Calculated properties

RbTl2MnS4 (space group I-42m); r²SCAN+rVV10; total magnetization per formula unit 0.00 μB
Rb2PbO3 (rubidium lead oxide) (space group Cmc21); DFT-r2SCAN; net magnetisation 0.00 μB per formula unit
CdGa2O4 (cadmium gallate) (space group Imma); DFT-r2SCAN; total magnetic moment per formula unit 0.00 μB
V2SSe3 (space group Pmn21); DFT (LDA) (remark: another spin order may be lower); total magnetic moment per formula unit 1.37 μB
In4S3 (space group Pnnm); r²SCAN+rVV10; net moment per formula unit 0.00 μB
URhSn5 (space group P4/mmm); DFT (LDA) (remark: another spin order may be lower); total spin moment per formula unit 2.20 μB
Ca-Co-Au compound Ca2Co3Au (space group R-3m); v2-sregTM (remark: another spin order may be lower); net moment per formula unit 3.73 μB
Ta-Ru-Rh compound Ta3Ru2Rh (space group Pmma); DFT-r2SCAN; total spin moment per formula unit 0.00 μB
Bi12Ta3ReO28 (bismuth tantalum rhenium oxide) (space group P1); DFT-r2SCAN; magnetic moment 0.00 μB per formula unit
Sr2C2I (space group C2/m); DFT-r2SCAN; net magnetic moment 0.00 μB/formula unit
InMo3N5 (indium molybdenum nitride) (space group P31m); DFT-r2SCAN; magnetic moment per formula unit 0.00 μB
cubic antiperovskite Sr3BiN; r²SCAN+rVV10; magnetic moment 0.00 μB per formula unit
CrCo2Ir2ZnGa2 (space group P4mm); DFT-r2SCAN (remark: another spin order may be lower); total spin moment per formula unit 3.33 μB
Bi2Ni2O5 (bismuth nickel oxide) (space group I4/mmm); r²SCAN+U+rVV10; total magnetic moment 0.00 μB/formula unit
HfMo2 (space group Fd-3m); r²SCAN+rVV10; magnetic moment 0.00 μB per formula unit
La3Ru2Rh4Ga9 (space group Cmmm); DFT-r2SCAN; net magnetic moment 0.00 μB/formula unit